Calculated properties

Calculations on CsEu(CO3)2 (C2/c) with DFT (r2SCAN) yield a net magnetization of 0.47 T.
With r2SCAN+rVV10, we obtain for K3SmAc2Te6 (C2/m) a conduction-band effective mass along b of 0.42 m_0, a m_e* (29° from c*) of 0.49 m_0 and an electron effective mass m_e* at 7° to [10−1] of 0.69 m_0.
Calculations on InGaF4 (C2/c) with DFT (r2SCAN) yield an electronic part of the relative permittivity (ε_el) of 3.43, an index of refraction (n) of 1.85, a birefringence magnitude of 0.228, a sub-bandgap reflectance of 0.089, an electronic polarizability α_e of 9.12 Å³ per formula unit and a highest polar longitudinal optical phonon frequency of 597 1/cm.
With DFT (r2SCAN), we obtain for TaNiRhZn (F-43m) a magnitude of the spin contribution to the nickel magnetic moment in the presence of SOC of 0.54 μ_B.
With DFT (r2SCAN), we obtain for Cu2Ga2Se3S (C2) (remark: signs depend on the cell's orientation) a Pockels coefficient r43 of -2.51 pm/V, a Pockels coefficient r32 of -2.46 pm/V, a Pockels coefficient r63 of -2.23 pm/V, a Pockels coefficient r12 of 2.19 pm/V, a Pockels coefficient r52 of -2.05 pm/V and a Pockels coefficient r41 of -2.02 pm/V.
Calculations on Se vacancy in Bi2Se2S (R3m) (site 3a at 0 0 0.39, in the growth that favours it most) with r2SCAN+rVV10 with HSE06 band edges (remark: further charges may be stable) yield an energy of formation for net charge +2 with the electron chemical potential at the VBM of -0.56 eV, an energy of formation for net charge +1 with the electron chemical potential at the VBM of 0.37 eV and an energy of formation for net charge 0 with the electron chemical potential at the VBM of 1.07 eV.
With Boltzmann equation in r2SCAN+rVV10, we obtain for Al7Sn2GeSiSb7 (P3m1) a ratio of maximum to minimum directional lattice thermal conductivity at 300 K from the Boltzmann transport equation with the r2SCAN functional of 1.32, a smallest eigenvalue of the κ_L tensor at 300 K (r2SCAN-BTE) of 30.64 W/(m K), an average relative linewidth ⟨Γ/ω⟩ at 300 K from the r2SCAN phonon Boltzmann equation of 0.25 % and an average lattice thermal conductivity at 300 K (r2SCAN+rVV10) of 37.1 W/(m K).
Calculations on Y4CI5 (C2/m) with r2SCAN+rVV10 yield a wavelength of the reflectance dip of 440 nm and a reflectivity at the dip wavelength of 17 %.
With DFT (r2SCAN), we obtain for YAgAl3 (I-4m2) a real permittivity ε′ at 633 nm of 3.6 and an absorptive part ε_2 of the complex permittivity for 633 nm light of 23.
With r2SCAN+rVV10, we obtain for C12H10Hg (P21/c) a per-atom electron population of the occupied Hg(5d) states of 9.8, a barycentre of the filled part of the Hg 5d band referenced to the valence band edge E_v of -5.27 eV, a per-atom electron population of the occupied C(2p) states of 3.2, a barycentre of the filled part of the C 2p band referenced to the valence band edge E_v of -4.38 eV, a per-atom electron population of the occupied H(1s) states of 0.7 and a barycentre of the filled part of the H 1s band referenced to the valence band edge E_v of -5.36 eV.
With OFR2, we obtain for LaZnSi (P-6m2) a DOS near E_F (about ±0.4 eV) of 0.624 states/eV per atom.
With DFT (r2SCAN), we obtain for Ba3Pt8Zn (R3m) a L* (CIELAB colour) of 79, a colour parameter a* of 0.00, a b* of 6 and a C*_ab of 6.
Calculations on the monolayer GaS/ZrN(100) interface with r2SCAN+rVV10 (remark: the sheet didn't stay whole) yield an unrelaxed work of adhesion of 1.754 J m⁻², a vertical distance between the monolayer and the surface of 2.76 Å, a WF of the contact of 2.150 eV and a vacuum level with the sheet relative to that without it of 1.990 eV.
With r2SCAN+U, we obtain for TbNi(SO4)(OH)3 (Pnma) a maximum atomic-sphere spin moment excluding 4f moments of 1.71 μ_B, a mean spin-splitting energy over the uppermost 1 eV of the occupied bands of 0.008 eV, a mean spin-splitting energy over the first 1 eV of the unoccupied bands of 0.005 eV and an energy change from the most favourable altermagnetic order to the most favourable competing order of 0.0 meV per magnetic atom.
Calculations on D03 Fe3Ge (+1.2% [111] uniaxial strain) with DFT (r2SCAN) (remark: without LO-TO splitting) yield a highest-frequency Γ mode without LO–TO splitting of 284 1/cm.
With r2SCAN+U, we obtain for CaFe2(P2O7)2 (P-1) an electron effective mass in a direction tilted 8 degrees from the a axis of 13 m_0.
Calculations on Fe5Ge (P-3m1) with DFT (r2SCAN) yield a hyperbolic spectral bandwidth Δ(ħω) of 0.00 eV and a ⟨ε_2^inter⟩ (800–2500 nm) of 37.
With DFT (r2SCAN), we obtain for GaTaO4 (C2/m) a first moment of the normalized gallium partial phonon density of states of 227 1/cm, a first moment of the normalized tantalum partial phonon density of states of 195 1/cm and a first moment of the normalized oxygen partial phonon density of states of 469 1/cm.
With DFT-PBEsol, we obtain for Cd2ZnTe3 (P3m1) a lowest zone-center optical phonon frequency (negative if imaginary) of 26.85 1/cm, a lattice thermal conductivity (κ_xx + κ_yy + κ_zz)/3 at 300 K of 4.604 W/(m K), a κ_ph(300 K) perpendicular to the c axis of 4.571 W/(m K), a κ_L,c(300 K) of 4.669 W/(m K) and a Tr(κ_L)/3 at 300 K with zero isotopic mass variance of 4.697 W/(m K).
With DFT (r2SCAN), we obtain for Zr2SnO5 (P-1) a net spin moment of 0.00 μ_B/atom.
With r2SCAN+U, we obtain for orthorhombic perovskite YCoO3 (T = 600 K) a grain-interior phonon thermal conductivity parallel to a at 100 nm grain size of 4.0 W/(m K), a grain-interior phonon thermal conductivity parallel to b at 100 nm grain size of 4.0 W/(m K) and a κ_L along c in a single 100 nm grain of 3.8 W/(m K).
Calculations on Ca2MnI6 (R-3) with hybrid DFT (HSE06) yield a maximum magnitude of the atomic-sphere moment μ(Mn) of 4.65 μ_B.
Calculations on high-temperature Ba3Y(BO3)3 (T = 300 K) with DFT (r2SCAN) yield a median free path ℓ of the phonons that carry heat of 21 nm, a κ-weighted median phonon speed of 2.5 km/s and a median τ_ph (heat carriers) of 8.2 ps.
With DFT (r2SCAN), we obtain for Cu2ZrTeS2 (C2/m) a G of 14.6 GPa, a Young modulus of 38.7 GPa, a lateral contraction ratio ν of 0.33, a ρ_calc of 5.36 g/cm^3, a bulk modulus −V(∂P/∂V) of 28.0 GPa and a universal anisotropic index of 12.
Calculations on ZrTiGa (P4/nmm) with DFT (r2SCAN) yield a resistivity × MFP, worst axis of 34.2 ×10⁻¹⁶ Ω m² and a spin polarisation of the current of 6 %.
Calculations on Ag2CdSiSe3S (Cm) with r2SCAN and r2SCAN+rVV10 yield a largest linear electro-optic coefficient of 4.45 pm/V, a maximum electro-optic figure of merit n³r of 80.3 pm/V and a largest electro-optic n³r normalised to the permittivity along the field of 8.13 pm/V.
With DFT (r2SCAN), we obtain for a random alloy of ZnSe0.891S0.109 (F-43m) an alloy mixing energy E_mix of 3.0 meV per atom, a symmetric Margules parameter W of 0.062 eV per shared site, a ρ_calc of 5.17 g/cm^3 and a V/V_Vegard − 1 of -0.1 %.
Calculations on Ce5NpN6 (C2/m) with DFT (r2SCAN) yield a net spin moment of 0.58 μ_B/atom.
With DFT (r2SCAN), we obtain for MgV2P2O10 (C2/m) a maximum site-projected spin moment of 0.788 μ_B.
Calculations on melt-quenched amorphous Ge22Sb18Se60 (at.%) with r2SCAN+rVV10 (remark: a learned potential made the glass) yield a density d of 4.72 g/cm^3.
With DFT (r2SCAN), we obtain for Sr2PdIn8 (P4/mmm) an abs. cross section per particle volume (small sphere in water, 400–700 nm) of 14 μm²/μm³ and an abs. cross section per particle volume (small sphere in water, 700–1350 nm) of 2.7 μm²/μm³.
Calculations on C24H44Cu2O10 (P-1) with r2SCAN+rVV10 yield a stiffness coefficient c45 of -1.2 GPa, a stiffness coefficient c46 of -0.2 GPa and a stiffness coefficient c56 of -0.5 GPa.